Calculated properties

| formula | space group | theory | result |
|---|---|---|---|
| Li3MnNbO6 | C2 | HSE06 | computed least direct gap 3.95 eV |
| GaAl5O9 | P3c1 | HSE06 | computed least direct gap 7.25 eV; computed band gap with spin-orbit coupling 7.21 eV |